{"compound": "R-3m TlSbTe2(0001) on I41/a CaZnF4(112)", "method": "r2SCAN+rVV10 with HSE06 band edges", "valence offset (film less substrate) [eV]": 5.79, "conduction offset (film less substrate) [eV]": -1.92}
{"compound": "rhombohedral RbErO2(0001) covered by rhombohedral NaHoS2(0001)", "method": "r2SCAN+rVV10 with HSE06 band edges", "remark": "4f levels left out", "valence offset (film less substrate) [eV]": 0.58, "conduction offset (film less substrate) [eV]": -1.40}
{"compound": "4H SiC(11-20) covered by hexagonal ZnO(10-10)", "method": "r2SCAN+rVV10 with HSE06 band edges", "valence offset (film less substrate) [eV]": -1.78, "conduction offset (film less substrate) [eV]": -2.40}
{"compound": "rhombohedral RbYS2(11-20) covered by cubic KMgF3(100)", "method": "r2SCAN+rVV10 with HSE06 band edges", "valence offset (film less substrate) [eV]": -4.35, "conduction offset (film less substrate) [eV]": 2.23}
{"compound": "wurtz-kesterite Ag2ZnSiS4(010) covered by tetragonal Bi2O2Se(101)", "method": "r2SCAN+rVV10 with HSE06 band edges", "valence offset (film less substrate) [eV]": 0.31}
{"compound": "cubic GaAs(100) covered by cubic Rb3AuO(100), fit 2", "method": "r2SCAN+rVV10 with HSE06 band edges", "valence offset (film less substrate) [eV]": -0.805, "conduction offset (film less substrate) [eV]": -1.14}
{"compound": "monoclinic Sr2B2O5(101) covered by trigonal SiO2(10-10)", "method": "r2SCAN+rVV10 with HSE06 band edges", "valence offset (film less substrate) [eV]": -1.26, "conduction offset (film less substrate) [eV]": 0.436}
{"compound": "cubic GaP(111)B covered by cubic AlP(111)A, fit 3", "method": "r2SCAN+rVV10 with HSE06 band edges", "remark": "not checked against measurements", "valence offset (film less substrate) [eV]": -0.65, "conduction offset (film less substrate) [eV]": -0.60, "measured": "the interface of AlP with GaP (zincblende): valence band offset 0.55 eV (GaP's edge is the higher)"}